Simulation summary

GeV3O9 in No. 9 | r²SCAN+U | distance to the convex hull 56 meV atom⁻¹ | crystallographic density Dx 3.24 g/cm3
GdYO3 in Pnma | r²SCAN | distance to the convex hull 132 meV atom⁻¹ | cohesive energy 7.00 eV atom⁻¹ | crystallographic density Dx 6.69 g/cm3
CeHBrCl in No. 186 | r²SCAN+rVV10 | distance to the convex hull 0.0 meV atom⁻¹ | cohesive energy 4.28 eV atom⁻¹ | crystallographic density Dx 4.58 g/cm3
Li4Sn3Se8 in R-3m | r²SCAN | distance to the convex hull 36 meV atom⁻¹ | cohesive energy 3.24 eV atom⁻¹ | crystallographic density Dx 4.77 g/cm3 | DFT+SOC formation energy -0.817 eV atom⁻¹
Fe2MnCsBr8 in No. 8 | r²SCAN+U+rVV10 | distance to the convex hull 72 meV atom⁻¹ | crystallographic density Dx 3.97 g/cm3
C14H12Ag2N2O4 in No. 15 | r²SCAN+rVV10 | distance to the convex hull 231 meV atom⁻¹ | cohesive energy 5.02 eV atom⁻¹ | crystallographic density Dx 2.46 g/cm3
C10H12CoNO7P in No. 2 | r²SCAN+rVV10 | distance to the convex hull 170 meV atom⁻¹ | cohesive energy 4.95 eV atom⁻¹ | crystallographic density Dx 2.04 g/cm3
Rb7H5Se in No. 63 | r²SCAN+rVV10 | distance to the convex hull 26 meV atom⁻¹ | cohesive energy 2.03 eV atom⁻¹ | crystallographic density Dx 2.97 g/cm3
omeiite (OsAs2) in Pnnm | r²SCAN | distance to the convex hull 0.0 meV atom⁻¹ | cohesive energy 4.90 eV atom⁻¹ | crystallographic density Dx 11.04 g/cm3 | DFT+SOC formation energy -0.269 eV atom⁻¹ [expt.: density = 11.2 g/cm³ (omeiite, 298 K, calculated from cell of natural mineral, about 14% Ru on Os site, X-ray cell)]
Tl2NpBr6 in P-31m | r²SCAN+rVV10 | distance to the convex hull 53 meV atom⁻¹ | cohesive energy 3.38 eV atom⁻¹ | crystallographic density Dx 5.37 g/cm3
YGdNa2O4 in No. 119 | r²SCAN | distance to the convex hull 2 meV atom⁻¹ | cohesive energy 5.71 eV atom⁻¹ | crystallographic density Dx 5.34 g/cm3
MgMnInCl5 in C2/c | r²SCAN+U+rVV10 | distance to the convex hull 63 meV atom⁻¹ | crystallographic density Dx 2.96 g/cm3
TbSeO3F in No. 11 | r²SCAN (remark: 4f levels left out) | distance to the convex hull 15 meV atom⁻¹ | crystallographic density Dx 4.98 g/cm3
KCmGeSe4 in No. 4 | r²SCAN+rVV10 | distance to the convex hull 0.0 meV atom⁻¹ | cohesive energy 4.12 eV atom⁻¹ | crystallographic density Dx 5.61 g/cm3 | net magnetisation 0.00 μB per formula unit | DFT+SOC formation energy -1.258 eV atom⁻¹
CuPaBO5 in C2/c | r²SCAN | distance to the convex hull 60 meV atom⁻¹ | cohesive energy 6.47 eV atom⁻¹ | crystallographic density Dx 7.36 g/cm3 | DFT+SOC formation energy -2.648 eV atom⁻¹
RuPuCsO6 in No. 74 | r²SCAN+U | distance to the convex hull 112 meV atom⁻¹ | crystallographic density Dx 6.44 g/cm3
BaBi2Ta2O9 in I4/mmm | r²SCAN | distance to the convex hull 17 meV atom⁻¹ | cohesive energy 5.99 eV atom⁻¹ | crystallographic density Dx 9.18 g/cm3 | DFT+SOC formation energy -2.487 eV atom⁻¹
AgCrTiS4 in P1 | r²SCAN | distance to the convex hull 15 meV atom⁻¹ | cohesive energy 4.32 eV atom⁻¹ | crystallographic density Dx 4.02 g/cm3
C28H34N4O2 in No. 2 | r²SCAN+rVV10 | distance to the convex hull 137 meV atom⁻¹ | cohesive energy 4.84 eV atom⁻¹ | crystallographic density Dx 1.36 g/cm3
Ti2NiPdSn2 in Pm | r²SCAN | distance to the convex hull 12 meV atom⁻¹ | cohesive energy 4.70 eV atom⁻¹ | crystallographic density Dx 7.50 g/cm3 | DFT+SOC formation energy -0.596 eV atom⁻¹
kappa-Ga2O3 in Pna21 | r²SCAN | distance to the convex hull 16 meV atom⁻¹ | cohesive energy 4.91 eV atom⁻¹ | crystallographic density Dx 6.13 g/cm3 [expt.: Ga2O3 (C2/m): cohesive energy = 4.94 eV per atom (heats of formation); Ga2O3 (α, corundum, R-3c): density = 6.4666 g/cm³]
MgMnVO4 in C2221 | r²SCAN+U | distance to the convex hull 0.0 meV atom⁻¹ | crystallographic density Dx 4.23 g/cm3
BaSrSn in Pnma | r²SCAN | distance to the convex hull 0.0 meV atom⁻¹ | cohesive energy 3.16 eV atom⁻¹ | crystallographic density Dx 4.58 g/cm3 | DFT+SOC formation energy -0.793 eV atom⁻¹
C10H15NO2 in P-1 | r²SCAN+rVV10 | distance to the convex hull 249 meV atom⁻¹ | cohesive energy 4.51 eV atom⁻¹ | crystallographic density Dx 1.30 g/cm3
La2SrBr8 in No. 12 | r²SCAN+rVV10 | distance to the convex hull 52 meV atom⁻¹ | cohesive energy 4.31 eV atom⁻¹ | crystallographic density Dx 4.63 g/cm3
Mo2O11P2 in No. 11 | r²SCAN | distance to the convex hull 7 meV atom⁻¹ | cohesive energy 5.47 eV atom⁻¹ | crystallographic density Dx 3.42 g/cm3
In3NpF7 in Cm | r²SCAN+U | distance to the convex hull 160 meV atom⁻¹ | crystallographic density Dx 5.07 g/cm3
AgHoFr2Br6 in No. 225 | r²SCAN+rVV10 (remark: 4f levels left out) | distance to the convex hull 0.0 meV atom⁻¹ | crystallographic density Dx 5.72 g/cm3 | DFT+SOC formation energy -1.800 eV atom⁻¹
Cs2CdNp2S6 in C2/m | r²SCAN+rVV10 | distance to the convex hull 0.0 meV atom⁻¹ | cohesive energy 4.43 eV atom⁻¹ | crystallographic density Dx 5.14 g/cm3 | DFT+SOC formation energy -1.587 eV atom⁻¹
VTi2Mg3N6 in No. 2 | r²SCAN | distance to the convex hull 20 meV atom⁻¹ | cohesive energy 5.42 eV atom⁻¹ | crystallographic density Dx 4.35 g/cm3
K2NaPaO4 in P2/m | r²SCAN | distance to the convex hull 13 meV atom⁻¹ | cohesive energy 5.26 eV atom⁻¹ | crystallographic density Dx 5.02 g/cm3 | DFT+SOC formation energy -2.703 eV atom⁻¹
C18H18Cu3N18Na2O6 in No. 2 | r²SCAN+rVV10 | distance to the convex hull 374 meV atom⁻¹ | cohesive energy 4.67 eV atom⁻¹ | crystallographic density Dx 1.96 g/cm3